Simulation summary

crystal	space group	functional	result
AlB2-type MgB2	P6/mmm	revPBE+D3(BJ)	unit cell volume 27.71 Å³; number of atoms in the cell 3
ScIn2AlO6	C2/m	HSE06	volume of the unit cell (Z = 2) 219.8 Å³
BaSnZnSb2	Cmc2_1	PET-MAD-S 1.6 (machine-learned potential)	conventional cell volume 623.4 Å³; number of atoms in the cell 20
MgScZr	P4/nmm	PET-OMat-S (machine-learned potential)	unit cell volume (Z = 2) 140.0 Å³